{"formula": "InTe", "sg": "P6₃/mmc, no. 194", "case": "(0001) surface plane, top layer Te, then In, from the bulk band edges", "xc": "r²SCAN+rVV10", "conduction band minimum below the vacuum level [eV]": 4.2}
{"formula": "CaHI", "case": "2D slab", "xc": "HSE06", "conduction band minimum below the vacuum level [eV]": 2.3}
{"formula": "Ba2NiWO6", "sg": "Fm-3m", "case": "(111) surface, ending in half a plane of Ni over BaO3, from the bulk band edges", "xc": "HSE06", "conduction band minimum below the vacuum level [eV]": 1.0}
{"formula": "Sc₂Te₅O₁₃", "sg": "P1̄, no. 2", "case": "(021) surface plane, top layer 2 O, then Sc₂Te₃O₇, from the bulk band edges", "xc": "HSE06", "conduction band minimum below the vacuum level [eV]": 2.9}
{"formula": "ordered CdSe₀.₈Te₀.₂", "sg": "I4̄, no. 82", "case": "(100) surface plane, t_film = 9.7 Å", "xc": "LDA", "conduction band minimum below the vacuum level [eV]": 4.8}